## Zr2TaIr3 [Immm]
r2SCAN results
reflectance (λ = 450 nm): 51 %
reflectance (λ = 550 nm): 49 %
reflectance (λ = 633 nm): 51 %
reflectance (λ = 650 nm): 51 %

## Cs₆Ca₆SeI₁₇ [Cm]
PBEsol results
theoretical width of the largest electronic gap close to EF: 2.748 eV
theoretical energy gap between occupied and unoccupied states: 0.500 eV

## Ni7Pt25 [R-3m]
r2SCAN results
shear modulus μ: 81 GPa
elastic modulus (E): 219 GPa

## potassium trithioantimonate(III) (K₃SbS₃) [P2₁3], at 300 K
r2SCAN+rVV10 results
κ_lat: 0.51 W m⁻¹ K⁻¹
phonon thermal conductivity of the isotopically pure crystal: 0.51 W m⁻¹ K⁻¹
κL at 100 nm grain size: 0.44 W m⁻¹ K⁻¹
lattice thermal diffusivity (D_lat): 0.38 mm²/s
volumetric specific heat at constant volume: 1.33 MJ/(m³ K)
anharmonic phonon linewidth as a percentage of phonon frequency (weighted by heat capacity): 4.8

## Bi₂ScInO₆ [R3], at 300 K
r2SCAN results
intragranular κ_lat along the a axis (grain size 100 nm): 2.4 W m⁻¹ K⁻¹
b-axis κph within one 100 nm crystallite: 2.4 W m⁻¹ K⁻¹
c-axis lattice thermal conductivity of a single 100 nm grain: 2.1 W m⁻¹ K⁻¹

## osmium(IV) sulfide (OsS₂) [Pa3̄], temperature: 300
Boltzmann equation in PET-MAD, on a structure that the potential relaxed and DFT didn't results
average κL at room temperature (MLIP, BTE): 30.80 W m⁻¹ K⁻¹
lattice contribution to the thermal conductivity at room temperature, maximum over all directions (Boltzmann transport, machine-learnt potential): 30.80 W m⁻¹ K⁻¹
lattice thermal conductivity along the least conductive direction at room temperature (BTE, machine-learned potential): 30.80 W m⁻¹ K⁻¹
highest-to-lowest directional ratio of lattice thermal conductivity κl at room temperature obtained by solving the BTE with a machine learning potential (MLP): 1.00
average lattice thermal conductivity without isotope scattering at room temperature from the Boltzmann transport equation with a machine-learned interatomic potential: 32.27 W m⁻¹ K⁻¹
average fractional linewidth Γ/ω at room temperature from the phonon BTE with an ML potential: 0.48 %

## YIr₃P [I4mm]
r2SCAN results
Y 4d projected DOS at the Fermi level (states/eV per Y atom): 0.23
Ir 5d projected DOS at the Fermi level (states/eV per Ir atom): 0.59
P 3p projected DOS at the Fermi level (states/eV per P atom): 0.16

## BiCu₂O₂(AsO₄) [Pnma], at 600 K
r2SCAN results
median group velocity vg of the heat carriers in the most thermally resistive direction: 1.5 km s⁻¹
median heat-carrier lifetime in the least thermally conductive direction: 5.0 ps

## alpha-aluminum(III) oxide, carbon substituting for aluminum complexed with silicon substituting for aluminum (C_{Al}–Si_{Al})
HSE06 results
remark: C_Al–Si_Al(-4) can rearrange into a lower defect; C_Al–Si_Al(-4) has rearranged away from the named sites; the host may rearrange around C_Al–Si_Al(-4); C_Al–Si_Al(-4) may not be converged; the host may rearrange around C_Al(-3)
complex binding energy (C_{Al}³⁻ + Si_{Al}⁻ -> (C_{Al}–Si_{Al})⁴⁻, positive if bound): 2.95 eV

## Li₄Np₃TiS₈ [R3̄m]
HSE06 results
theoretical VBM–CBM gap: 0.65 eV

## amorphous Fe59Cr25B11Si5
r2SCAN results
remark: a learned potential made the glass; this method failed its lab check
vibrational thermal conductivity at room temperature: 0.92 W m⁻¹ K⁻¹

## aluminum orthoarsenate (AlAsO₄) [P3₁21], fluorine substituting for oxygen (F_{O}), site 6c at 0.11 0.7 0.28
r2SCAN with HSE06 band edges results
(+/0) charge transition level above the VBM: 3.44 eV
(+/0) charge transition level below the CBM: 2.84 eV
(0/−) charge transition level above the VBM: 3.78 eV
(0/−) charge transition level below the CBM: 2.50 eV

## AlRh₂Si [P4/mmm]
PBEsol+DMFT results
largest paramagnetic-state d-shell local moment at long times: 0.035 μB
highest instantaneous on-site magnetic moment of the d electrons: 1.145 μB
ratio of the quasiparticle effective mass to the band mass: 1.056

## scandium orthoarsenate (ScAsO₄) [Cmcm]
HSE06 results
theoretical direct band gap: 5.19 eV
theoretical Eg^SOC: 5.01 eV

## Ba2SrS3 [Immm]
r2SCAN+rVV10 results
shear modulus μ: 28.9 GPa
elastic modulus (E): 72.3 GPa
Poisson's ratio: 0.25
density: 4.11 g/cm³
bulk modulus (K): 48.6 GPa
AU: 0.83

## ordered In₀.₂₅Ga₀.₇₅Sb [P4̄3m], Sb 3d, reference: antimony, in space group 166
r2SCAN results
BE relative to the VBM: 527.71 eV
ΔBE: -0.49 eV
ΔBE (initial-state contribution): -0.82 eV
final-state contribution to the CLS: 0.33 eV

## YRh₂Al₂ [P4/nmm]
r2SCAN results
400–700 nm absorption cross section per volume of a sphere in water in the small-particle limit: 18 μm²/μm³
700–1350 nm absorption cross section per volume of a sphere in water in the small-particle limit: 5.2 μm²/μm³

## NiCoGeO4 [Imma]
r2SCAN+U results
single-axis rms displacement u_rms (Ni, 0 K): 0.038 angstrom
single-axis rms displacement u_rms (Co, 0 K): 0.039 angstrom
single-axis rms displacement u_rms (Ge, 0 K): 0.033 angstrom
single-axis rms displacement u_rms (O, 0 K): 0.052 angstrom

## Ag₂CrF₇ [C2/c]
r2SCAN+U results
avg. spin mag. moment per Ag (own + induced): 0.50 μB
avg. spin mag. moment per Cr (own + induced): 2 μB

## Rb₃Sc₃HfS₈ [R3̄m]
r2SCAN+rVV10 results
ΔEf: -2.01 eV per atom

## BaPd3Ag2 [P6/mmm]
r2SCAN results
plasma frequency ωp: 3.68 eV
Fermi velocity vF (rms): 5.75 ×10⁵ m/s
ρ·λ: 22.3 ×10⁻¹⁶ Ω m²
min. plasma freq.: 3.48 eV
largest principal plasma frequency: 4.04 eV
figure of merit ρλ along the optimal transport axis: 21.8 ×10⁻¹⁶ Ω m²

## MgNi₄CoO₈ [P1̄]
r2SCAN+U results
CBM effective mass: 0.91 m_0

## Cs2AgLuBr6 [Fm-3m]
r2SCAN+rVV10 results
energy above the hull (EAH): 0.0 meV per atom
cohesive energy: 3.62 eV per atom
density: 5.04 g/cm³

## LaInS3 [Pnma], holes
r2SCAN with spin–orbit coupling results
remark: The undoped crystal's own electrons and holes change the coefficient by 10 μV/K or more up to 10¹⁸ per cm³ at 900 K, and the second set's often at heavier doping and lower temperature too. Those values hang on the gap, and on giving electrons and holes the same relaxation time. r2SCAN usually makes a gap too narrow. HSE06 gives these bands a gap of 1.79 eV
Seebeck coefficient at 900 K and a carrier concentration of 1e+18 cm⁻³: 729 μV K⁻¹
Seebeck coefficient at 900 K and a carrier concentration of 1e+19 cm⁻³: 547 μV K⁻¹
Seebeck coefficient at 900 K and a carrier concentration of 1e+20 cm⁻³: 349 μV K⁻¹
Seebeck coefficient at 900 K and a carrier concentration of 1e+21 cm⁻³: 152 μV K⁻¹